With r2SCAN, we obtain for orthorhombic RbTiNbO5 (Pnma) a field gradient Vzz (Rb) of 2.19 ×10²¹ V/m², a field gradient's asymmetry (Rb) of 0.72, a quadrupole coupling size (Rb) of 7.06 MHz, a highest NQR line (Rb) of 3.82 MHz, a field gradient Vzz (Ti) of -0.93 ×10²¹ V/m² and a field gradient's asymmetry (Ti) of 0.95.
With r2SCAN+U, we obtain for monoclinic Gd2W4O15 (P21/c) (remark: the magnetic order is undecided) a net moment of 0.00 μB/atom.
Calculations on triclinic OsTe2Cl12 (P-1) with r2SCAN+rVV10 yield a field gradient Vzz (Te) of -26.0 ×10²¹ V/m² and a field gradient's asymmetry (Te) of 0.12.
Calculations on 1T-TiS2 (P-3m1) (+1.12% shear strain between [11-20] and [1-100]) with r2SCAN+D3(BJ) yield a lowest optical phonon at the zone centre (negative if imaginary) of 137.6 cm⁻¹.